formula	symmetry	case	theory	result
monoclinic TlCrO4F	C2/m, no. 12	-	r²SCAN	me* (13° from c*) 1.1 mₑ; electron effective mass along the b axis 1.6 mₑ; electron effective mass at 13° from the a axis 7.4 mₑ
Zr2PdZn	I4/mmm	-	r²SCAN	average Bader charge of Zr 1.14 e; average Bader charge of Pd -1.49 e; average Bader charge of Zn -0.80 e
orthorhombic Ca2AlF7	Pnma, no. 62	aluminum–calcium anti-site defect pair, charge: 0	r²SCAN	E_f (close antisite pair) 2.65 eV
cubic Sr2NbIrO6	Fm-3m, no. 225	-	SevenNet-l3i5 (machine-learned potential)	K0 180 GPa
NaCuAl2Si	I4/mmm	(001) surface	r²SCAN	workfunction 2.0 eV
ScBiH2ClI3	P3m1	on the lattice of YScH2ClI3	HSE06+D3	mean distance to the closest neighbouring atom 2.600 angstrom; mean bond length between the Bi site and its 3 nearest neighbours 2.207 angstrom
tetragonal Nb2AuGa	P4/mmm, no. 123	-	r²SCAN	N(EF) including spin-orbit coupling 0.61 per eV per atom
hexagonal LaAuO2	P63/mmc, no. 194	-	r²SCAN	magnitude of the O quadrupole coupling constant 5.85 MHz; position of the highest-frequency peak in the oxygen NQR spectrum 1.75 MHz